Simulation summary

* AlB2-type yttrium diboride [#191], (10-11)-oriented surface, 15.9 Å thick film: hybrid DFT (HSE06) calculated VBM–CBM gap 0.00 eV; vs expt.: bulk YB2 (P6/mmm): band gap 0 eV (metallic, no gap)
* O7 S3 Si2 Y4 [#141], (001)-oriented surface, terminated by a half-occupied layer of S, with 4 O beneath, from the bulk band edges: DFT (r2SCAN) conduction band minimum below the vacuum level 3.28 eV